{"compound": "Cs3Tm(PO4)2", "space_group": "P-3m1", "method": "DFT (r2SCAN)", "mn* parallel to the (001) plane [mₑ]": 0.50, "electron effective mass along the c axis [mₑ]": 0.54}
{"compound": "KYHg2F8", "space_group": "Pmmm", "method": "r2SCAN with spin–orbit coupling", "r2SCAN band gap with spin-orbit coupling [eV]": 2.66}
{"compound": "Al–Zr–Hf–O glass (23.5 at.% Al, 10.1 at.% Zr, 3.7 at.% Hf and 62.8 at.% O)", "method": "r2SCAN+rVV10", "remark": "a learned potential made the glass", "ε∞": 3.61, "total static dielectric constant": 13.9}
{"compound": "FeNi5Pt2", "space_group": "Pbam", "method": "DFT (r2SCAN)", "plasma frequency ωp [eV]": 5.61, "vF,rms [×10⁵ m/s]": 4.59, "electrical resistivity times electron MFP [×10⁻¹⁶ Ω m²]": 10.1, "smallest intraband plasma frequency [eV]": 5.44, "ωp,max [eV]": 5.84, "resistivity–mean free path product along the best axis [×10⁻¹⁶ Ω m²]": 8.96}
{"compound": "Ga2Te5", "space_group": "Cmc21", "method": "rVV10", "bulk modulus B0 [GPa]": 22}
{"compound": "monoclinic F6MgSrTl2", "space_group": "No. 12", "method": "DFT (r2SCAN)", "main component Vzz of the EFG tensor at Tl [×10²¹ V/m²]": 2.06, "electric field gradient asymmetry η at the thallium nucleus": 0.02, "main component Vzz of the EFG tensor at Sr [×10²¹ V/m²]": -3.54, "electric field gradient asymmetry η at the strontium nucleus": 0.67, "Sr quadrupolar coupling magnitude [MHz]": 26.1, "highest Sr NQR frequency [MHz]": 4.19}
{"compound": "monoclinic FeSbTe", "space_group": "No. 14", "method": "HSE12", "calculated minimum direct band gap [eV]": 1.227}
{"compound": "monoclinic P2S3TeY6", "space_group": "No. 12", "method": "DFT (r2SCAN)", "plasma frequency ωp [eV]": 3.25, "vF,rms [×10⁵ m/s]": 5.41, "electrical resistivity times electron MFP [×10⁻¹⁶ Ω m²]": 26.8, "smallest intraband plasma frequency [eV]": 2.51, "ωp,max [eV]": 3.88, "resistivity–mean free path product along the best axis [×10⁻¹⁶ Ω m²]": 19.7}
{"compound": "trigonal Ba3CrNb2O9", "space_group": "No. 164", "method": "r2SCAN+U", "Ba c-axis RMS displacement at 298 K [Å]": 0.072, "298 K rms displacement ⟨u_⊥c²⟩^(1/2) of barium atoms [Å]": 0.072, "Cr c-axis RMS displacement at 298 K [Å]": 0.056, "298 K rms displacement ⟨u_⊥c²⟩^(1/2) of chromium atoms [Å]": 0.055, "Nb c-axis RMS displacement at 298 K [Å]": 0.052, "298 K rms displacement ⟨u_⊥c²⟩^(1/2) of niobium atoms [Å]": 0.053}
{"compound": "zircon-type ZrSiO4", "system": "V_Si–P_Si pair", "method": "DFT (r2SCAN)", "remark": "P_Si–v_Si can rearrange into a lower defect; v_Si can rearrange into a lower defect", "binding energy Eb ((P_Si-V_Si)′′′ formed from P_Si^• + V_Si′′′′, energy released on pairing) [eV]": 1.06}
{"compound": "tetragonal Al2CrCuIr2Zr2", "space_group": "No. 115", "method": "DFT (r2SCAN)", "local magnetic moment on Zr [Bohr magnetons]": -0.08, "local magnetic moment on Cr [Bohr magnetons]": 3.18, "local magnetic moment on Cu [Bohr magnetons]": -0.04, "local magnetic moment on Al [Bohr magnetons]": -0.04}
{"compound": "rhombohedral Hg2Mg2S3Se", "space_group": "No. 160", "method": "DFT (r2SCAN)", "E_form [eV per atom]": -0.9}
{"compound": "tetragonal CaCe2F4Se2", "space_group": "No. 139", "method": "DFT (r2SCAN)", "Ce 5d electron count per atom (filled states)": 1.3, "centroid of the occupied Ce 5d PDOS (E_VBM = 0) [eV]": -3.90, "Ce 4f electron count per atom (filled states)": 1.2, "centroid of the occupied Ce 4f PDOS (E_VBM = 0) [eV]": -0.38, "Se 4p electron count per atom (filled states)": 4.6, "centroid of the occupied Se 4p PDOS (E_VBM = 0) [eV]": -2.68}
{"compound": "tetragonal AlBaFO4Sr2", "space_group": "No. 140", "system": "V_F defect", "method": "r2SCAN with HSE06 band edges", "FWHM at 300 K of the luminescence from hole capture by a centre of charge 0 [eV]": 0.57}
{"compound": "orthorhombic BaLu2O4", "space_group": "No. 62", "method": "DFT (r2SCAN)", "phonon thermal conductivity κph in the direction where it is highest, from the Boltzmann equation with r2SCAN at 300 K [W/(m·K)]": 10.93}
{"compound": "Y2ZrIr4Ga3", "space_group": "P-4m2", "method": "DFT (r2SCAN)", "Ga 4s electron count per atom (filled states)": 1.2, "mean energy of the filled gallium 4s states measured from the Fermi level [eV]": -7.24, "Ga 4p electron count per atom (filled states)": 2.3, "mean energy of the filled gallium 4p states measured from the Fermi level [eV]": -3.29}
{"compound": "monoclinic ordered Zn0.5Cd0.5Se2", "space_group": "No. 14", "method": "DFT (r2SCAN)", "E_form [eV per atom]": -0.4}
{"compound": "hexagonal Bi2Ge3O9", "space_group": "No. 176", "method": "DFT (r2SCAN)", "energy separation ΔE to the next valence band [eV]": 0.17}
{"compound": "rhombohedral Al4In3Sb7", "space_group": "No. 160", "method": "SOGGA11", "hole effective mass (harmonic mean over directions) [mₑ]": 0.133}
{"compound": "Tl5MnBr8", "space_group": "C2", "method": "r2SCAN+U+rVV10", "Tl 6s electron count per atom (filled states)": 1.9, "centroid of the occupied Tl 6s PDOS (E_VBM = 0) [eV]": -3.70, "Tl 6p electron count per atom (filled states)": 0.9, "Mn 3d electron count per atom (filled states)": 5.2, "centroid of the occupied Mn 3d PDOS (E_VBM = 0) [eV]": -3.47, "Br 4p electron count per atom (filled states)": 5.4}
{"compound": "tetragonal Ge2MnTiY", "space_group": "No. 119", "method": "DFT (r2SCAN)", "maximum integrated spin magnetization within an atomic sphere [Bohr magnetons]": 3.39}
{"compound": "F-43m BAs(110)/F-43m ZnS(110) junction", "method": "r2SCAN+rVV10", "work of interfacial separation [J m⁻²]": 0.65, "shortest distance across the interface [Å]": 1.95, "interfacial dipole energy [eV]": 0.36}
{"compound": "FeB-type hafnium monosilicide", "system": "T = 300 K", "method": "DFT (r2SCAN)", "100 × F_cubic/F_harmonic at classical thermal displacements": 12, "percent of heat-carrying phonon scattering due to four-phonon processes": 8, "coherences' conductivity κC as a percentage of total lattice thermal conductivity": 0.00}
{"compound": "tetragonal CoMnSn4", "space_group": "No. 97", "method": "DFT (r2SCAN)", "magnetic moment per atom [μ_B/atom]": 0.0}
{"compound": "FePd2Cu", "space_group": "P4/mmm", "method": "TM", "density of electronic states g(E) within roughly 0.2 eV on either side of the Fermi level [states/eV per atom]": 0.613, "Fermi-surface average of vF [10⁵ m/s]": 4.783, "spin polarisation near the Fermi level [%]": -50.02, "largest atomic spin magnetic moment [Bohr magnetons]": 3.045}
{"compound": "monoclinic IrSb2", "space_group": "No. 14", "system": "As_Sb defect, lattice site 4e (0.16, 0.64, 0.32), growth environment where the defect forms most readily", "method": "r2SCAN with HSE06 band edges", "remark": "further charges may be stable", "E_f(q = 0, EF = E_VBM) [eV]": 0.25}
{"compound": "monoclinic Ca2N8Si5", "space_group": "No. 4", "method": "hybrid DFT (HSE06)", "average volume per atom [Å3/atom]": 12}
{"compound": "cubic Fe3Ni2Pd6Si2", "space_group": "No. 217", "method": "DFT (r2SCAN)", "bulk modulus B0 [GPa]": 191}
{"compound": "monoclinic Bi4Ca2HfY", "space_group": "No. 10", "method": "r2SCAN+rVV10", "Im ε_inter at ħω = 3 eV": 7.7, "Im ε_inter at ħω = 5 eV": 9.5}
{"compound": "orthorhombic Bi6FeO18Ti4", "space_group": "No. 42", "method": "r2SCAN+U", "electron DOS mass mde [mₑ]": 1.2, "effective density of states in the conduction band at 300 K [per cm³]": 3.4e+19, "energy of the next same-spin conduction band above the lowest conduction band [eV]": 0.02, "valence-band hole effective mass [mₑ]": 19, "mh* (DOS) [mₑ]": 9.4, "effective valence band density of states (300 K) [per cm³]": 7.2e+20}
{"compound": "orthorhombic Ru3VY2", "space_group": "No. 65", "system": "Mössbauer signal from 99Ru nuclei", "method": "DFT (r2SCAN)", "average Mössbauer isomer shift (IS) referenced to ruthenium metal [mm/s]": -0.10}
{"compound": "monoclinic AlLaTe3", "space_group": "No. 12", "method": "r2SCAN+rVV10", "elastic constant C11 [GPa]": 67.0, "elastic constant C12 [GPa]": 28.1, "elastic constant C13 [GPa]": 35.4, "elastic constant C22 [GPa]": 80.0, "elastic constant C23 [GPa]": 34.7, "elastic constant C33 [GPa]": 58.1}